Task: estimate the DFT (LDA) result for W3Ta5 (Im-3m, #229) (remark: doubtful: it includes the strain energy of another functional's geometry).
Answer: enthalpy of mixing ΔH_mix with respect to pure Im-3m tungsten and Im-3m tantalum -77.17 meV/atom